Calculated properties

According to GGA-PBEsol, MgCdHgZnO4 (space group #8) has a conventional cell volume (16 atoms) of 224.3 Å³.

According to r2SCAN+U, Cu5ZnGe5O14(CO4) (space group P1) has a conventional cell volume (Z = 1) of 486.0 Å³.

According to r2SCAN meta-GGA, silver chromium silicide (Ag2CrSi) (space group #129) has a conventional cell volume (80 atoms) of 1165 Å³.

At the r2SCAN meta-GGA level, titanium niobium germanide (TiNb2Ge) (space group #131) shows a conventional cell volume (Z = 2) of 133.8 Å³.

At the MACE-MPA-0 (machine-learned potential) level, Pb2SSe (space group #166) shows a conventional cell volume (hexagonal axes) of 344.6 Å³, a number of formula units Z of 3 and a volume per atom of 28.72 Å³.

At the GGA-PBEsol level, hafnium nickel germanide (Hf3NiGe2) (space group #62) shows a conventional cell volume (Z = 4) of 415.2 Å³.

According to r2SCAN meta-GGA, the Cu-Au-Sn compound Cu6AuSn (space group #187) has a conventional cell volume of 107.8 Å³, a number of atoms in the cell of 8 and a volume per atom of 13.48 Å³.

According to r2SCAN meta-GGA, Co5Al6 (space group Immm) has a conventional cell volume of 268.2 Å³ and a number of formula units Z of 2.